With HSE, we obtain for monoclinic Sr2RhZrO6 (C2/m, No. 12) an electron effective mass along the lightest direction of 0.47 m_0, a largest principal electron effective mass of 0.87 m_0, an electron density-of-states effective mass of 0.36 m_0, a CB effective density of states at room temperature of 5.5e+18 cm⁻³, a hole eff. mass of 2.2 m_0 and a hole effective mass along the lightest direction of 1.9 m_0.
With r²SCAN, we obtain for trigonal GdBiO2S (P3m1, No. 156) a ΔE_f of -2.2 eV/atom.